Simulation summary

Ti4VRh3 in I4/mmm / r2SCAN / reflectance (450 nm): 52 % / reflectance (550 nm): 67 % / reflectance (633 nm): 69 % / reflectance (650 nm): 69 %